DFT results

ScAg₆Zn₈ [R3̄] | r2SCAN | calculated energy band gap 0.00 eV
Th5Si6 [Cmmm] | PBEsol | incompressibility 108 GPa
Rb₂ZnGeS₄ [I4̄2m] | HSE06 | lowest optical phonon frequency at Γ (imaginary shown as negative) 43.66 1/cm
La₄AgIn₁₂ [Im3̄m] | r2SCAN | ω_p 3.58 eV | √⟨v_F²⟩ 5.20 ×10⁵ m/s | product of resistivity and mean free path 22.2 ×10⁻¹⁶ Ω m²
Ni(VO)₂(PO₄)₂ [P2₁/c] | r²SCAN+U | ω_max 1198 1/cm | highest Γ-point LO phonon wavenumber 1198 1/cm | average phonon frequency ⟨ω⟩ 487 1/cm | Debye temperature Θ_D based on the mean phonon frequency ⟨ω⟩ 933 K | maximum phonon gap 132 1/cm | zero-point energy correction 90.5 meV per atom
Nb5Ru6Sb [Immm] | r2SCAN | V/N 15.8 Å³/atom
CaIn₄Zn₂ [I4/mmm] | r2SCAN | DOS within ~0.2 eV of E_F 0.282 states/eV per atom
TbCo₂Si₂ [I4/mmm], (103)-oriented surface, top layer Co, then Si | r2SCAN | direction-averaged surface stress (tensile positive) -0.2 N/m